PET-OMAD-S+D3(BJ) (machine-learned potential) predicts that As4S3O (space group P1) has a unit cell volume of 154.1 Å³, a number of formula units Z of 1 and a volume per atom of 19.26 Å³.

PET-OMAD-S (machine-learned potential) predicts that InGa3P4 (space group P-4m2) has a unit cell volume of 170.9 Å³ and a number of formula units Z of 1.

PBEsol gives TiFeNiSi2 (space group I-4m2) a unit cell volume of 126.4 Å³, a number of atoms in the cell of 10 and a volume per atom of 12.64 Å³.

HSE06+D3 predicts that thallium indium selenide (space group I4/mcm) has a unit cell volume (Z = 4) of 425.0 Å³.

PBE predicts that Ba2ZrTiO6 (space group Pmm2) has a unit cell volume of 142.8 Å³ and a number of formula units Z of 1.

LDA gives NiPtAl2 (space group P4/mmm) a unit cell volume of 51.37 Å³, a number of atoms in the cell of 4 and a volume per atom of 12.84 Å³.

r²SCAN predicts that Cs10MoAs14O2S2I2 (space group P1) has a unit cell volume (31 atoms) of 1281 Å³.

PBEsol predicts that zinc-blende magnesium selenide has a unit cell volume of 209.3 Å³ and a number of formula units Z of 4.

CHGNet 0.3.0 (machine-learned potential) predicts that NiRu (space group R-3m) has a unit cell volume (hexagonal axes, Z = 6) of 151.7 Å³.

rev-vdW-DF2 gives 2H-MoSe2 (space group P63/mmc) a unit cell volume (6 atoms) of 124.7 Å³ and a volume per atom of 20.78 Å³.

r²SCAN gives Hf2PtCu (space group Fm-3m) a unit cell volume of 280.6 Å³ and a number of atoms in the cell of 16.

SevenNet-l3i5 (machine-learned potential) predicts that SrCaAsN (space group Cmcm) has a unit cell volume (Z = 4) of 354.5 Å³.

PBEsol gives TiNbNiAl5 (space group P2) a unit cell volume of 119.8 Å³ and a number of formula units Z of 1.

rev-vdW-DF2 gives HfSSe (space group R3m) a unit cell volume (hexagonal axes, Z = 3) of 209.5 Å³.

PET-OMat-S (machine-learned potential) predicts that TaNbN2 (space group P-6m2) has a unit cell volume of 43.35 Å³ and a number of formula units Z of 1.

LDA gives Ca2AuSb (space group P4/mmm) a unit cell volume (4 atoms) of 96.61 Å³.